When Ba2CaWO6 [I4/m] is calculated with vdW-DF, the cell volume is 314.5 Å³ and the number of formula units Z is 2.
We ran HISS on IrRh₃ [I4/mmm, No. 139] and found that its cell volume is 107.7 Å³ and its number of formula units Z is 2.
We ran GGA-PBEsol on LaY₃Pd₄O₁₀ [Pm, No. 6] and found that its cell volume (Z = 1) is 226.3 Å³ and its volume per atom is 12.57 Å³.
When Cs₅AuAs₂ [R3̄m, No. 166] is calculated with r²SCAN, the cell volume (hexagonal axes, Z = 3) is 970.1 Å³.
When palladium ditelluride [Pa3̄, No. 205] is calculated with MACE-MPA-0 (machine-learned potential), the cell volume (Z = 4) is 300.8 Å³.
We ran rVV10 on ordered Ta₀.₅Nb₀.₅PtS₃Se [Cm, No. 8] and found that its cell volume (24 atoms) is 489.3 Å³ and its volume per atom is 20.39 Å³.
We ran r²SCAN on Mg₄IrCuGe₂ [P6̄m2, No. 187] and found that its cell volume (8 atoms) is 138.0 Å³.
We ran MACE-MPA-0 (machine-learned potential) on T-phase silver metaniobate and found that its cell volume (Z = 2) is 127.3 Å³.
We ran PET-OMat-S (machine-learned potential) on VNi3 [P63/mmc] and found that its cell volume is 89.11 Å³ and its number of atoms in the cell is 8.
We ran r²SCAN on Li₃Mg₂ZnAs₃ [Imm2, No. 44] and found that its cell volume (Z = 2) is 337.1 Å³.
When Na₃InV₂O₈ [C2/m, No. 12] is calculated with r²SCAN, the cell volume is 370.2 Å³ and the number of atoms in the cell is 28.
We ran r²SCAN on TiNbAl3Pt3 [Pmm2] and found that its cell volume (16 atoms) is 247.8 Å³.
When sodium lutetium tetrafluoride [P2₁/c, No. 14] is calculated with r²SCAN, the cell volume is 181.0 Å³ and the number of formula units Z is 2.
When In4SeCl2 [Cc] is calculated with r²SCAN+rVV10, the cell volume is 769.2 Å³, the number of formula units Z is 4 and the volume per atom is 27.47 Å³.
We ran PBE+U on SrFe₂F₈ [I422, No. 97] and found that its cell volume is 327.6 Å³ and its number of atoms in the cell is 22.
When ordered Sn₀.₅Ge₀.₅P₀.₅As₀.₅ [R3m, No. 160] is calculated with r²SCAN, the cell volume (hexagonal axes) is 299.7 Å³ and the number of atoms in the cell is 12.
We ran MACE-MPA-0 (machine-learned potential) on ordered In₀.₅Al₀.₅As₀.₅Sb₀.₅ [R3m, No. 160] and found that its cell volume (hexagonal axes) is 352.0 Å³ and its number of atoms in the cell is 12.
When Cd3SeTe2 [P3m1] is calculated with r²SCAN+D3(BJ), the cell volume (Z = 2) is 389.5 Å³ and the volume per atom is 32.46 Å³.
We ran r²SCAN on Sr2Lu2O5 [P21/m] and found that its cell volume is 1064 Å³, its number of formula units Z is 8 and its volume per atom is 14.78 Å³.
When Ba₃Gd₂P₄S₁₆ [Pbcn, No. 60] is calculated with PBE0, the cell volume is 2586 Å³ and the number of formula units Z is 4.
When NiTi₂S₂Se₂ [Cm, No. 8] is calculated with PET-OMat-S (machine-learned potential), the cell volume (14 atoms) is 242.3 Å³.
When Rb₄HfSe₄ [P4̄3m, No. 215] is calculated with MACE-MPA-0 (machine-learned potential), the cell volume is 337.7 Å³ and the number of formula units Z is 1.
When chromium diboride [R3̄m, No. 166] is calculated with LDA, the cell volume (hexagonal axes) is 135.3 Å³ and the number of atoms in the cell is 18.
When GeBiSbSe4 [I-4m2] is calculated with LDA, the cell volume (14 atoms) is 359.2 Å³.